Computed values

[r2SCAN+rVV10] I₆InNpTl₂ (R3): atomic volume = 45.8 A^3/atom
[PBEsol] Al₂AuBa₂ (R3̄m): atomic volume = 33.7 A^3/atom
[r²SCAN] VPd2Au (R-3m): atomic volume = 15.2 A^3/atom
[r²SCAN] KO₆Ru₂Ti (Cmcm): atomic volume = 14.5 A^3/atom
[r²SCAN] glaserite-type NaO₈Rb₃Ru₂: atomic volume = 17.9 A^3/atom
[r²SCAN] Pd₂Ti (I4/mmm): atomic volume = 15.2 A^3/atom
[HISS] MoV (Pm3̄m), 1 + 1 superlattice: atomic volume = 14.0 A^3/atom
[r2SCAN+SOC] As₂InN₂Sb₃ (P3m1): atomic volume = 26.9 A^3/atom
[r2SCAN+rVV10] Cr2TiSe6 (C2/m): atomic volume = 21.4 A^3/atom
[LDA] HfIr (P4/mmm): atomic volume = 16.5 A^3/atom
[PBEsol] Ag₈Al (C2/m) (remark: doubtful): atomic volume = 16.5 A^3/atom
[r2SCAN+rVV10] Nd₉Th (P4/m): atomic volume = 34.5 A^3/atom